Simulation summary

PBEsol gives Zn2Ga2Sn2Sb5P [C2] a lowest optical phonon frequency at Γ (imaginary shown as negative) of 38.93 cm-1.